Simulation summary

SmSF (P4/nmm); r2SCAN; ⟨V_Bader⟩(Sm): 15.7 Å^3; ⟨V_Bader⟩(S): 24.5 Å^3; ⟨V_Bader⟩(F): 11.5 Å^3